First-principles data

| Crystal | Space group | Theory | Result |
|---|---|---|---|
| Mn4CoIr7Al4 | P-43m | SevenNet-0 (machine-learned potential) | unit cell volume (16 atoms) 220.1 Å³ |
| orthorhombic AlNi2Ge3 | C2221 | HSE06 hybrid DFT | unit cell volume (24 atoms) 341.4 Å³; volume per atom 14.23 Å³ |
| Mg2RhAl3 | P63/mmc | DFT (PBEsol) | unit cell volume (Z = 2) 199.6 Å³; volume per atom 16.64 Å³ |
| trigonal ordered PdTe0.25Se1.75 | P3m1 | PET-OMAD-S (machine-learned potential) | unit cell volume 236.2 Å³; number of atoms in the cell 12 |
| orthorhombic ordered NiGe0.5Si0.5 | Pmn21 | PET-OMAD-S (machine-learned potential) | unit cell volume 99.60 Å³; number of atoms in the cell 8 |
| Mg3InC | Pm-3m | PET-OMat-S (machine-learned potential) | unit cell volume 91.08 Å³; number of atoms in the cell 5 |
| Ca36N11HTe18 | C2 | r2SCAN meta-GGA | unit cell volume 3307 Å³; number of formula units Z 2 |
| tetragonal Cu2Au2ZrScMg2 | P-4m2 | r2SCAN meta-GGA | unit cell volume (8 atoms) 138.8 Å³; volume per atom 17.35 Å³ |
| YCu3B2 | P6/mmm | DFT (PBEsol) | unit cell volume (6 atoms) 70.13 Å³ |
| tetragonal ordered Cs0.5Rb0.5HCl2 | I422 | r2SCAN meta-GGA | unit cell volume 454.3 Å³; number of atoms in the cell 16 |
| Zn4SeS3 | R3m | r2SCAN meta-GGA | unit cell volume (hexagonal axes) 487.9 Å³; number of formula units Z 3 |
| orthorhombic Pb2Ge3 | Imma | DFT (PBEsol) | unit cell volume (20 atoms) 594.8 Å³ |